formula  symmetry  method  ⟨q_Bader⟩(Y) [e]  ⟨q_Bader⟩(Fe) [e]  ⟨q_Bader⟩(C) [e]
orthorhombic YFeC  Imma  r2SCAN  1.58  0.11  -1.70